First-principles data

Formula, System, Theory, Mean phonon energy (hole capture at charge 0) [meV], Emission peak if radiative (hole capture at charge 0) [eV]
hafnon (HfSiO4), Al at an interstitial site, DD-RSH-CAM, 77, 6.24